DFT results

## CsCrI<sub>3</sub> (cesium chromium triiodide) (#60)
r2SCAN+U+rVV10 results
energy above hull: 0.0 meV/atom
density: 4.80 g/cm³
formation energy with spin-orbit coupling: -1.064 eV/atom

## CoPdP<sub>2</sub>O<sub>7</sub> (#5)
r2SCAN+U results
energy above hull: 60 meV/atom
density: 4.43 g/cm³